At the r²SCAN with HSE06 band edges level, a substitutional N impurity at the Se site (N_Se) in tetragonal CuAl3As2Se2 (space group P-4m2) (remark: further charges may be stable) shows a charge-state transition level (0/−1) referenced to the VBM of 0.58 eV and a charge-state transition level (0/−1) under the CBM of 1.45 eV.
According to r2SCAN, La2SnSi (space group Amm2) has a shear modulus of 35.0 GPa, an elastic modulus (E) of 88.2 GPa, a Poisson's ratio (μ) of 0.26, a theoretical density of 6.07 g cm⁻³, a bulk modulus of 60.1 GPa and a Ranganathan–Ostoja-Starzewski anisotropy index of 0.68.
According to r2SCAN, cubic Bi2Ta2O7 (space group Fd-3m) has a density of states within about 0.4 eV of the Fermi energy of 0.534 states/eV per atom.
At the HSE06 level, a Si–vacancy defect pair (Si_La–V_La) in A-type La2O3 (remark: the host may rearrange around Si_La–v_La(-4); Si_La–v_La(-4) may not be converged; Si_La–v_La can rearrange into a lower defect) shows a defect magnetic moment μ in the q = -4 state of 0 μ_B.
At the r2SCAN level, Cu6OF11 (space group P1) shows a mh* at 8° from [110] of 2.0 m_0 and a mh* at 10° from [1−10] of 15 m_0.
According to r2SCAN, hexagonal TbPtIn (space group P-62m) has a phonon energy at which the cumulative resistivity at 77 K reaches 50% of its total of 10 meV.
According to r2SCAN, hexagonal Ca6Sn2Ge (space group P-62m) (at 300 K) has a lattice component of thermal conductivity (κl) of 1.4 W m⁻¹ K⁻¹, an isotope-pure lattice thermal conductivity (LTC) of 1.4 W m⁻¹ K⁻¹, a lattice thermal conductivity at a grain size of 100 nm of 1.1 W m⁻¹ K⁻¹, a phononic thermal diffusivity of 1.0 mm²/s, a CV per unit volume of 1.30 MJ/(m³ K) and an anharmonic linewidth/frequency (heat-capacity-weighted, %) of 2.5.
According to r²SCAN with HSE06 band edges, a Pb/InAs(110) stack (remark: this method failed a lab check: a barrier's change between two contacts on one III–V crystal; this method failed a lab check: a barrier's change between two nitrides or other such compounds on Si or Ge) has a Schottky barrier Φn of -0.198 eV and a Schottky barrier Φp of 0.447 eV.
At the r²SCAN+rVV10 level, K3PbIn3I8 (space group R-3m) shows a ΔE_hull of 45 meV/atom, an E_coh per atom of 2.69 eV/atom, a theoretical density of 4.19 g cm⁻³ and a ΔHf (incl. SOC) of -0.959 eV/atom.
According to r²SCAN+rVV10, orthorhombic Ti3Mn (space group Immm) (at 3 GPa) has a density of states within about 0.2 eV of the Fermi energy of 0.718 states/eV per atom and an average vF of 3.115 10⁵ m/s.
According to r2SCAN, a random alloy of Y0.25Ca0.75B6 (space group Pm-3m) has a ΔEf of -0.48 eV/atom.
At the r²SCAN with spin–orbit coupling level, cubic Cu3CoS4 (space group P-43m) shows an orbital magnetic moment of copper with spins along c of 0.006 μ_B, an orbital magnetic moment of cobalt with spins along c of 0.057 μ_B, an orbital magnetic moment of sulfur with spins along c of 0.003 μ_B and an orbital contribution to the Cu magnetic moment with spins oriented along the a axis of 0.005 μ_B.
At the r²SCAN+rVV10 level, rhombohedral Ba2NiPt (space group R3m) shows a computed fundamental gap including spin–orbit effects of 0.00 eV.
At the HSE06 level, Hf2N (space group I41/amd) shows a computed band gap Eg of 0.00 eV.
According to HSE06 with spin–orbit coupling, negative charge carriers (e⁻) in orthorhombic SrAlH5 (space group Pbcm) has a maximum power factor divided by relaxation time at 300 K of 4.6 ×10¹⁰ W/(m K² s) and a maximum power factor divided by relaxation time at 600 K of 13 ×10¹⁰ W/(m K² s).
At the r2SCAN level, orthorhombic NaPdHg (space group Imma) shows an EFG Vzz (Na) of 0.29 ×10²¹ V/m², an asymmetry parameter η of the Na EFG tensor of 0.06, a Na quadrupolar coupling constant CQ (absolute value) of 0.721 MHz, a highest NQR transition frequency for Na of 0.361 MHz, an EFG Vzz (Pd) of -8.19 ×10²¹ V/m² and an asymmetry parameter η of the Pd EFG tensor of 0.27.
At the r2SCAN level, wurtzite LaN shows a ΔEf of -1.50 eV/atom. In experiments on LaN (Fm-3m), the formation enthalpy is -303 kJ/mol (298 K).
According to r2SCAN, tetragonal RaCe2MnS5 (space group I4/mcm) has a nearest-neighbour Mn–S distance of 2.34 Å, a nearest-neighbour Ce–S distance of 2.81 Å and a nearest-neighbour Ra–S distance of 3.45 Å.
At the r2SCAN level, RuPtAg (space group P4/nmm) shows a spectral position of the reflectivity minimum of 420 nm and a dip reflectivity R_dip of 66 %.
At the r2SCAN level, Zr6MoRu5 (space group Cmmm) shows a number of electrons in occupied 4d states per Zr atom of 2.9, a normalized first moment of the occupied Zr 4d projected density of states about EF of -2.38 eV, a number of electrons in occupied 4d states per Mo atom of 5.5, a normalized first moment of the occupied Mo 4d projected density of states about EF of -1.37 eV, a number of electrons in occupied 4d states per Ru atom of 7.4 and a normalized first moment of the occupied Ru 4d projected density of states about EF of -2.39 eV.
According to r²SCAN with HSE06's shift, ZrO2-La2O3-Y2O3 glass (molar ratio 63.9:19:17) (remark: a learned potential made the glass) has a computed Tauc-plot optical bandgap of 5.202 eV and a n (λ = 633 nm) of 2.100.
At the r²SCAN+rVV10 level, triclinic C16H22ORu (space group P-1) shows an electron effective mass at 12° from the b axis of 1.1 m_0, a me* (8° from [100]) of 7.7 m_0 and an electron effective mass in a direction tilted 3 degrees from the perpendicular to the ab plane of 12 m_0.
According to HSE06, CuInZrTeSe2 (space group Cmcm) has a computed band gap Eg of 0.31 eV.
At the HSE06 level, a Mg–Ti defect pair (Mg_Si–Ti_Si) in beta-Si3N4 (remark: the host may rearrange around Mg_Si–Ti_Si(+1)) shows an association energy (Fermi energy at the valence band edge, energy released on pairing) of 0.79 eV.